{"compound": "Ge3SiS8", "space_group": "P1", "method": "optB86b-vdW", "total magnetic moment [μB per formula unit]": 0.00}
{"compound": "HfCo7", "space_group": "P-6m2", "method": "HSE06 hybrid DFT", "remark": "doubtful: it relaxed to a cell whose proportions differ from the given one's by over 8%; another spin order may be lower", "net magnetisation per formula unit [μ_B]": 11.80}
{"compound": "Heusler Mn2VAl", "space_group": "Fm-3m", "method": "mBEEF", "remark": "doubtful", "total magnetic moment [μB/formula unit]": 2.0}
{"compound": "La4O4TeSe", "space_group": "P4/mmm", "method": "r2SCAN meta-GGA", "total spin moment [μB per formula unit]": 0.00}
{"compound": "CuBe2AlO4", "space_group": "P-3m1", "method": "r2SCAN meta-GGA", "magnetic moment per formula unit [μB]": 0.00}
{"compound": "BiRhSe2S", "space_group": "Pnma", "method": "r2SCAN+rVV10", "net magnetisation per formula unit [μ_B]": 0.00}
{"compound": "Fe4P6ON12", "space_group": "I-43m", "method": "r2SCAN meta-GGA", "net magnetic moment [μB/formula unit]": 0.00}
{"compound": "Rb2PtH2", "space_group": "I4/mmm", "method": "r2SCAN meta-GGA", "total magnetic moment [μB per formula unit]": 0.00}
{"compound": "Nb13Co11Ge12", "space_group": "Pm", "method": "r2SCAN meta-GGA", "remark": "the magnetic order is undecided", "total magnetic moment [μB per formula unit]": 0.00}
{"compound": "K2SrCdSb2", "space_group": "Pmc21", "method": "r2SCAN meta-GGA", "net magnetic moment [μB per formula unit]": 0.00}
{"compound": "Ti2MnIr2CuAl2", "space_group": "P-4m2", "method": "r2SCAN meta-GGA", "magnetic moment [μB/formula unit]": 0.00}
{"compound": "YHfIr2", "space_group": "Fm-3m", "method": "r2SCAN meta-GGA", "net moment [μB/formula unit]": 0.00}
{"compound": "LaYTiO5", "space_group": "Pnma", "method": "r2SCAN meta-GGA", "net moment per formula unit [μB]": 0.00}
{"compound": "ThUO2N2", "space_group": "R-3m", "method": "r2SCAN+rVV10", "magnetic moment per formula unit [μB]": 0.00}
{"compound": "K2Fe3O4", "space_group": "Ibam", "method": "r2SCAN+U", "magnetic moment [μB/formula unit]": 0.00}
{"compound": "Sr2Ni", "space_group": "P-3m1", "method": "r2SCAN+rVV10", "total magnetic moment [μB per formula unit]": 0.00}